r²SCAN run on CrB-type YGe (Cmcm), (001)-plane biaxial strain: -0.8% finished: maximum distance from Ge to its first-shell neighbors = 3.187 Å, (001) out-of-plane strain = 0.499 %